With r²SCAN with HSE06 band edges, we obtain for the a-Al2O3/CoRh interface (remark: a learned potential made the glass; doubtful) a hole barrier of 3.54 eV.
Calculations on Pm-3m BaMoO3(100) on C2/c Ba2ZnO3(001) with r²SCAN+rVV10 with HSE06 band edges (remark: this method failed a lab check: a barrier's change between two metals on one substrate) yield a hole barrier of 3.92 eV.